Calculated properties

| compound | symmetry | system | functional | result |
|---|---|---|---|---|
| trigonal Rb2BaHfGe2O8 | P-3m1 | - | r²SCAN | cell volume per atom 15.6 A^3/atom |
| orthorhombic iron diarsenide | Pnnm | +3% uniaxial strain along [100] | GGA-PBEsol | frequency of the lowest Γ-point optical mode (negative values denote imaginary frequencies) 121.7 1/cm; directionally averaged lattice thermal conductivity κ_L at 300 K 31.27 W/(m·K); directionally averaged lattice thermal conductivity at 300 K without isotope scattering 31.45 W/(m·K) |